MgNiP2O7 [C2] by r²SCAN+U → largest atomic moment 1.74 μB, magnetisation 0.00 T, lead of parallel spins over the best other order -2 meV per magnetic atom